Calculated properties

GGA-PBE gives DyIO [P4/nmm] a volume of the unit cell of 161.3 Å³ and a number of formula units Z of 2.